Computed values

formula	space group	case	functional	result
Ni12FeSb3	P4/mmm, no. 123	-	r²SCAN	worst-axis ρ0λ 18.2 ×10⁻¹⁶ Ω m²; charge-current spin polarization Pj 47 %
MgNiO2H2Cl2	P3m1, no. 156	-	r2SCAN+U+rVV10	in-plane (ab) electron effective mass 3.3 mₑ
CoFe2Ge	P4/mmm, no. 123	in the unit cell of Fe2SiGe	r2SCAN+SOC	electronic density of states near the Fermi level (within about 0.2 eV) 0.736 states/eV per atom; largest local spin magnetic moment μ_spin 2.421 μ_B; largest single-atom μ_orb (magnitude) 0.063 μ_B
NpLiCsO3	Cmcm, no. 63	-	r²SCAN	total magnetic moment per atom 0.5 μB/atom